Within HSE06+SOC, hole-type charge carriers in Cu$_2$MgS$_2$Se$_2$Si (C2) is found to have a maximum power factor divided by relaxation time at room temperature of 20 ×10¹⁰ W/(m K² s), a maximum power factor divided by relaxation time at 600 K of 55 ×10¹⁰ W/(m K² s) and a maximum power factor divided by relaxation time at 900 K of 80 ×10¹⁰ W/(m K² s).

Within r²SCAN+SOC, conduction-band electrons in ClLa$_3$O$_8$Si$_2$ (C2/c) (remark: The electrons are so heavy that they may hop rather than move in bands, which the calculation assumes) is found to have a maximum power factor divided by relaxation time at room temperature of 1.7 ×10¹⁰ W/(m K² s), a maximum power factor divided by relaxation time at 600 K of 1.1 ×10¹⁰ W/(m K² s) and a maximum power factor divided by relaxation time at 900 K of 0.84 ×10¹⁰ W/(m K² s).

Within r²SCAN+SOC, holes in La3YO6 (R-3) (remark: The holes are so heavy that they may hop rather than move in bands, which the calculation assumes) is found to have a maximum power factor divided by relaxation time at room temperature of 8.3 ×10¹⁰ W/(m K² s), a maximum power factor divided by relaxation time at 600 K of 8.1 ×10¹⁰ W/(m K² s) and a maximum power factor divided by relaxation time at 900 K of 8.1 ×10¹⁰ W/(m K² s).

Within r²SCAN+SOC, hole-type charge carriers in ordered Cd$_{0.5}$Zn$_{0.5}$Se$_{0.5}$S$_{0.5}$ (P3m1) is found to have a maximum PF/τ at room temperature with a Seebeck coefficient of at least 100 μV/K in magnitude of 6.0 ×10¹⁰ W/(m K² s).

Conduction-band electrons in SiS (silicon monosulfide) (Cmc2$_1$) was studied in r²SCAN+SOC (remark: The undoped crystal's own electrons and holes change the coefficient by 10 μV/K or more up to 10¹⁹ per cm³ at 600 K and up to 10¹⁹ at 900 K, and the second set's often at heavier doping and lower temperature too. Those values hang on the gap, and on giving electrons and holes the same relaxation time. r2SCAN usually makes a gap too narrow. HSE06 gives these bands a gap of 0.83 eV), where its maximum power factor divided by relaxation time at room temperature equals 6.5 ×10¹⁰ W/(m K² s), its maximum power factor divided by relaxation time at 600 K equals 18 ×10¹⁰ W/(m K² s) and its maximum power factor divided by relaxation time at 900 K equals 29 ×10¹⁰ W/(m K² s).

Within r²SCAN+SOC, holes in Cu2InAlSe2S2 (P1) (remark: The undoped crystal's own electrons and holes change the coefficient by 10 μV/K or more up to 10¹⁸ per cm³ at 900 K, and the second set's often at heavier doping and lower temperature too. Those values hang on the gap, and on giving electrons and holes the same relaxation time. r2SCAN usually makes a gap too narrow. HSE06 gives these bands a gap of 1.71 eV) is found to have a maximum PF/τ at room temperature with a Seebeck coefficient of at least 100 μV/K in magnitude of 15 ×10¹⁰ W/(m K² s).

Conduction-band electrons in ordered Cd$_{0.8}$Zn$_{0.2}$S (R3m) was studied in r²SCAN+SOC, where its maximum power factor divided by relaxation time at room temperature equals 1.6 ×10¹⁰ W/(m K² s), its maximum power factor divided by relaxation time at 600 K equals 4.4 ×10¹⁰ W/(m K² s) and its maximum power factor divided by relaxation time at 900 K equals 7.9 ×10¹⁰ W/(m K² s).

Electrons in PrAuGe (P63mc) was studied in HSE06, where its maximum power factor divided by relaxation time at room temperature equals 3.2 ×10¹⁰ W/(m K² s), its maximum power factor divided by relaxation time at 600 K equals 9.8 ×10¹⁰ W/(m K² s) and its maximum power factor divided by relaxation time at 900 K equals 12 ×10¹⁰ W/(m K² s).

Within HSE06+SOC, conduction-band electrons in β-silicon nitride (P6$_3$/m) is found to have a maximum power factor divided by relaxation time at room temperature of 17 ×10¹⁰ W/(m K² s), a maximum power factor divided by relaxation time at 600 K of 53 ×10¹⁰ W/(m K² s) and a maximum power factor divided by relaxation time at 900 K of 95 ×10¹⁰ W/(m K² s).

Within r²SCAN+SOC, conduction-band electrons in As$_2$Sr$_2$Zn (Cmc2$_1$) (remark: The undoped crystal's own electrons and holes change the coefficient by 10 μV/K or more up to 10¹⁸ per cm³ at 900 K, and the second set's often at heavier doping and lower temperature too. Those values hang on the gap, and on giving electrons and holes the same relaxation time. r2SCAN usually makes a gap too narrow. HSE06 gives these bands a gap of 1.12 eV) is found to have a maximum power factor divided by relaxation time at room temperature of 3.4 ×10¹⁰ W/(m K² s), a maximum power factor divided by relaxation time at 600 K of 10 ×10¹⁰ W/(m K² s) and a maximum power factor divided by relaxation time at 900 K of 20 ×10¹⁰ W/(m K² s).

Hole-type charge carriers in CNTh (C2/m) was studied in r²SCAN+SOC, where its maximum power factor divided by relaxation time at room temperature equals 16 ×10¹⁰ W/(m K² s), its maximum power factor divided by relaxation time at 600 K equals 32 ×10¹⁰ W/(m K² s) and its maximum power factor divided by relaxation time at 900 K equals 46 ×10¹⁰ W/(m K² s).

Conduction-band electrons in AgAlS$_2$ (silver aluminum sulfide) (R$\bar{3}$m) was studied in HSE06+SOC, where its maximum power factor divided by relaxation time at room temperature equals 11 ×10¹⁰ W/(m K² s), its maximum power factor divided by relaxation time at 600 K equals 33 ×10¹⁰ W/(m K² s) and its maximum power factor divided by relaxation time at 900 K equals 62 ×10¹⁰ W/(m K² s).

Holes in MgMoO4 (I41/amd) was studied in r²SCAN+SOC, where its maximum power factor divided by relaxation time at room temperature equals 33 ×10¹⁰ W/(m K² s), its maximum power factor divided by relaxation time at 600 K equals 51 ×10¹⁰ W/(m K² s) and its maximum power factor divided by relaxation time at 900 K equals 57 ×10¹⁰ W/(m K² s).

Hole-type charge carriers in Ag$_2$BaMgO$_8$V$_2$ (P$\bar{3}$) was studied in r²SCAN+SOC, where its maximum power factor divided by relaxation time at room temperature equals 30 ×10¹⁰ W/(m K² s), its maximum power factor divided by relaxation time at 600 K equals 34 ×10¹⁰ W/(m K² s) and its maximum power factor divided by relaxation time at 900 K equals 32 ×10¹⁰ W/(m K² s).

Conduction-band electrons in beta-boron oxide (Cmc2$_1$) was studied in HSE06+SOC, where its maximum PF/τ at room temperature with a Seebeck coefficient of at least 100 μV/K in magnitude equals 3.6 ×10¹⁰ W/(m K² s).

Within r²SCAN+SOC, hole-type charge carriers in Ag$_2$GeHgS$_3$Se (Cm) (remark: The undoped crystal's own electrons and holes change the coefficient by 10 μV/K or more up to 10¹⁹ per cm³ at 600 K and up to 10²⁰ at 900 K, and the second set's often at heavier doping and lower temperature too. Those values, of which some even have their sign reversed, hang on the gap, and on giving electrons and holes the same relaxation time. r2SCAN usually makes a gap too narrow. HSE06 gives these bands a gap of 1.04 eV) is found to have a maximum power factor divided by relaxation time at room temperature of 20 ×10¹⁰ W/(m K² s), a maximum power factor divided by relaxation time at 600 K of 41 ×10¹⁰ W/(m K² s) and a maximum power factor divided by relaxation time at 900 K of 56 ×10¹⁰ W/(m K² s).

Hole-type charge carriers in Li$_6$MoN$_4$ (P4$_2$/nmc) was studied in HSE06+SOC, where its maximum power factor divided by relaxation time at room temperature equals 13 ×10¹⁰ W/(m K² s), its maximum power factor divided by relaxation time at 600 K equals 32 ×10¹⁰ W/(m K² s) and its maximum power factor divided by relaxation time at 900 K equals 45 ×10¹⁰ W/(m K² s).

Within r²SCAN+SOC, conduction-band electrons in ordered Hf$_{0.75}$Ti$_{0.25}$O$_2$ (P$\bar{1}$) (remark: The electrons are so heavy that they may hop rather than move in bands, which the calculation assumes) is found to have a maximum power factor divided by relaxation time at room temperature of 4.6 ×10¹⁰ W/(m K² s), a maximum power factor divided by relaxation time at 600 K of 3.7 ×10¹⁰ W/(m K² s) and a maximum power factor divided by relaxation time at 900 K of 3.3 ×10¹⁰ W/(m K² s).

Within r²SCAN+SOC, conduction-band electrons in GeRb$_2$Se$_3$ (C2/m) is found to have a maximum power factor divided by relaxation time at room temperature of 4.6 ×10¹⁰ W/(m K² s), a maximum power factor divided by relaxation time at 600 K of 11 ×10¹⁰ W/(m K² s) and a maximum power factor divided by relaxation time at 900 K of 15 ×10¹⁰ W/(m K² s).

Within HSE06+SOC, electrons in orthorhombic Ca2Si (Pnma) is found to have a maximum PF/τ at room temperature with a Seebeck coefficient of at least 100 μV/K in magnitude of 4.0 ×10¹⁰ W/(m K² s).

Electrons in Sn2O3 (R-3) was studied in HSE06+SOC, where its maximum power factor divided by relaxation time at room temperature equals 36 ×10¹⁰ W/(m K² s), its maximum power factor divided by relaxation time at 600 K equals 67 ×10¹⁰ W/(m K² s) and its maximum power factor divided by relaxation time at 900 K equals 85 ×10¹⁰ W/(m K² s).

Within r²SCAN+SOC, electrons in CaAs (P-62m) (remark: The undoped crystal's own electrons and holes change the coefficient by 10 μV/K or more up to 10¹⁹ per cm³ at 300 K, up to 10²⁰ at 600 K and up to 10²⁰ at 900 K, and the second set's often at heavier doping and lower temperature too. Those values hang on the gap, and on giving electrons and holes the same relaxation time. r2SCAN can close a real gap. HSE06 gives these bands a gap of 0.27 eV) is found to have a maximum power factor divided by relaxation time at room temperature of 19 ×10¹⁰ W/(m K² s), a maximum power factor divided by relaxation time at 600 K of 58 ×10¹⁰ W/(m K² s) and a maximum power factor divided by relaxation time at 900 K of 100 ×10¹⁰ W/(m K² s).

Conduction-band electrons in ZnSnAs$_2$ (zinc tin arsenide) (P$\bar{4}$m2) was studied in r²SCAN+SOC (remark: The undoped crystal's own electrons and holes change the coefficient by 10 μV/K or more up to 10¹⁸ per cm³ at 600 K and up to 10¹⁹ at 900 K, and the second set's often at heavier doping and lower temperature too. Those values hang on the gap, and on giving electrons and holes the same relaxation time. r2SCAN usually makes a gap too narrow. HSE06 gives these bands a gap of 0.42 eV), where its maximum PF/τ at room temperature with a Seebeck coefficient of at least 100 μV/K in magnitude equals 3.2 ×10¹⁰ W/(m K² s) and its maximum PF/τ at 900 K with a Seebeck coefficient of at least 100 μV/K in magnitude equals 22 ×10¹⁰ W/(m K² s).

Holes in Hg2SnSe4 (I-4) was studied in HSE06+SOC, where its maximum power factor divided by relaxation time at room temperature equals 7.4 ×10¹⁰ W/(m K² s), its maximum power factor divided by relaxation time at 600 K equals 27 ×10¹⁰ W/(m K² s) and its maximum power factor divided by relaxation time at 900 K equals 51 ×10¹⁰ W/(m K² s).